First-principles data

niobium diphosphide (I4/mmm, #139) was studied in vdW-DF, where its conventional cell volume (6 atoms) equals 91.79 Å³.
InAl2P3 (P3m1) was studied in PET-OMAD-S (machine-learned potential), where its cell volume V equals 132.1 Å³ and its number of formula units Z equals 1.
Rb2LiAlF6 (P-3m1, #164) was studied in PBEsol, where its volume of the conventional unit cell equals 147.3 Å³ and its number of formula units Z equals 1.
Au4Tl3Sn4 (Immm) was studied in r2SCAN, where its cell volume V equals 551.3 Å³ and its number of formula units Z equals 2.